{"formula": "La-Y-In compound LaYIn6", "sg": "No. 123", "xc": "r2SCAN", "remark": "metallic, and in good metals electrons carry most of the heat", "electronic thermal conductivity by Wiedemann Franz at 300 K (PBEsol) [W/(m K)]": 47, "bulk over shear modulus": 1.97, "longitudinal sound speed [km/s]": 3.62, "transverse sound speed [km/s]": 1.99, "mean sound speed [km/s]": 2.22, "Debye temperature [K]": 224, "minimum lattice thermal conductivity [W/(m K)]": 0.48}